Computed values

formula & space group & functional & result \\
\hline
Cs2 O8 Pb1 S2 & R$\bar{3}$m, #166 & DFT-r2SCAN & Cs-site V$_{zz}$ -2.36 ×10²¹ V/m²; EFG asymmetry parameter η at the Cs site 0.00; magnitude of e²qQ/h at the Cs site 0.195 MHz; maximum cesium nuclear quadrupole resonance (NQR) frequency 0.042 MHz; Pb-site V$_{zz}$ -10.8 ×10²¹ V/m²; EFG asymmetry parameter η at the Pb site 0.00 \\
Cr1 O7 P2 Zn1 & P$\bar{1}$, #2 & r2SCAN+U & Zn-site V$_{zz}$ 3.84 ×10²¹ V/m²; EFG asymmetry parameter η at the Zn site 0.15; magnitude of e²qQ/h at the Zn site 11.3 MHz; maximum zinc nuclear quadrupole resonance (NQR) frequency 3.39 MHz; Cr-site V$_{zz}$ -2.30 ×10²¹ V/m²; EFG asymmetry parameter η at the Cr site 0.76 \\
Bi1 Br2 F1 & Immm, #71 & r2SCAN+rVV10 & Bi-site V$_{zz}$ 35.7 ×10²¹ V/m²; EFG asymmetry parameter η at the Bi site 0.17; magnitude of e²qQ/h at the Bi site 364 MHz; maximum bismuth nuclear quadrupole resonance (NQR) frequency 60.5 MHz; Br-site V$_{zz}$ -22.2 ×10²¹ V/m²; EFG asymmetry parameter η at the Br site 0.13 \\
W2MnFe5B2 & P4/mbm & DFT-r2SCAN & W-site V$_{zz}$ 13.3 ×10²¹ V/m²; EFG asymmetry parameter η at the W site 0.28; Mn-site V$_{zz}$ -1.73 ×10²¹ V/m²; EFG asymmetry parameter η at the Mn site 0.00; magnitude of e²qQ/h at the Mn site 13.8 MHz; maximum manganese nuclear quadrupole resonance (NQR) frequency 4.15 MHz \\
CsKMoBr6 & P312 & r2SCAN+U+rVV10 & Cs-site V$_{zz}$ -0.36 ×10²¹ V/m²; EFG asymmetry parameter η at the Cs site 0.00; magnitude of e²qQ/h at the Cs site 0.030 MHz; maximum cesium nuclear quadrupole resonance (NQR) frequency 0.006 MHz; K-site V$_{zz}$ 1.19 ×10²¹ V/m²; EFG asymmetry parameter η at the K site 0.00 \\
Ag1 Ba2 Pd6 Sb1 & C2/m, #12 & DFT-r2SCAN & Ba-site V$_{zz}$ -1.45 ×10²¹ V/m²; EFG asymmetry parameter η at the Ba site 0.68; magnitude of e²qQ/h at the Ba site 8.28 MHz; maximum barium nuclear quadrupole resonance (NQR) frequency 4.45 MHz; Ag-site V$_{zz}$ -16.1 ×10²¹ V/m²; EFG asymmetry parameter η at the Ag site 0.31 \\
Ga1 Tc1 Ti2 & P4/mmm, #123 & DFT-r2SCAN & Ti-site V$_{zz}$ -1.27 ×10²¹ V/m²; EFG asymmetry parameter η at the Ti site 0.00; magnitude of e²qQ/h at the Ti site 7.61 MHz; maximum titanium nuclear quadrupole resonance (NQR) frequency 1.63 MHz; Tc-site V$_{zz}$ 6.50 ×10²¹ V/m²; EFG asymmetry parameter η at the Tc site 0.00 \\
C$_{12}$H$_{12}$BiBr$_3$N$_2$ & P$\bar{1}$, #2 & r2SCAN+rVV10 & Bi-site V$_{zz}$ 21.5 ×10²¹ V/m²; EFG asymmetry parameter η at the Bi site 0.25; magnitude of e²qQ/h at the Bi site 219 MHz; maximum bismuth nuclear quadrupole resonance (NQR) frequency 36.4 MHz \\
Ag2 Ba1 Na2 Sb2 & R$\bar{3}$m, #166 & r2SCAN+rVV10 & Na-site V$_{zz}$ -0.198 ×10²¹ V/m²; EFG asymmetry parameter η at the Na site 0.00; magnitude of e²qQ/h at the Na site 0.498 MHz; maximum sodium nuclear quadrupole resonance (NQR) frequency 0.249 MHz; Ba-site V$_{zz}$ 0.112 ×10²¹ V/m²; EFG asymmetry parameter η at the Ba site 0.00 \\
Pd1 Pt3 Sb2 & C2/m, #12 & DFT-r2SCAN & Pd-site V$_{zz}$ -4.99 ×10²¹ V/m²; magnitude of e²qQ/h at the Pd site 79.6 MHz; maximum palladium nuclear quadrupole resonance (NQR) frequency 23.0 MHz \\
Al1 F6 Fr1 Ni1 & Imma, #74 & r2SCAN+U & Al-site V$_{zz}$ 1.40 ×10²¹ V/m²; EFG asymmetry parameter η at the Al site 0.10; magnitude of e²qQ/h at the Al site 4.95 MHz; maximum aluminum nuclear quadrupole resonance (NQR) frequency 1.48 MHz \\
Ca1 Cu2 Ge4 La1 & Amm2, #38 & DFT-r2SCAN & Ca-site V$_{zz}$ -0.73 ×10²¹ V/m²; EFG asymmetry parameter η at the Ca site 0.26; magnitude of e²qQ/h at the Ca site 0.717 MHz; maximum calcium nuclear quadrupole resonance (NQR) frequency 0.153 MHz; La-site V$_{zz}$ -5.32 ×10²¹ V/m²; EFG asymmetry parameter η at the La site 0.51 \\
Os2 Pu1 Si2 & I4/mmm, #139 & DFT-r2SCAN & Si-site V$_{zz}$ 1.94 ×10²¹ V/m²; EFG asymmetry parameter η at the Si site 0.00 \\
Ga1 Pt6 Sn1 & I$\bar{4}$2m, #121 & DFT-r2SCAN & Ga-site V$_{zz}$ -0.66 ×10²¹ V/m²; EFG asymmetry parameter η at the Ga site 0.00; magnitude of e²qQ/h at the Ga site 2.74 MHz; maximum gallium nuclear quadrupole resonance (NQR) frequency 1.37 MHz; Sn-site V$_{zz}$ -0.97 ×10²¹ V/m²; EFG asymmetry parameter η at the Sn site 0.00 \\
Ge1 Hf1 Ru4 Zn2 & P4/mmm, #123 & DFT-r2SCAN & Hf-site V$_{zz}$ -0.19 ×10²¹ V/m²; EFG asymmetry parameter η at the Hf site 0.00; magnitude of e²qQ/h at the Hf site 15.6 MHz; maximum hafnium nuclear quadrupole resonance (NQR) frequency 3.35 MHz; Ru-site V$_{zz}$ -2.09 ×10²¹ V/m²; EFG asymmetry parameter η at the Ru site 0.42 \\
Au1 Cl6 Cu1 Tl2 & I4/mmm, #139 & r2SCAN+rVV10 & Tl-site V$_{zz}$ 1.77 ×10²¹ V/m²; EFG asymmetry parameter η at the Tl site 0.00; Cu-site V$_{zz}$ -4.10 ×10²¹ V/m²; EFG asymmetry parameter η at the Cu site 0.00; magnitude of e²qQ/h at the Cu site 21.8 MHz; maximum copper nuclear quadrupole resonance (NQR) frequency 10.9 MHz \\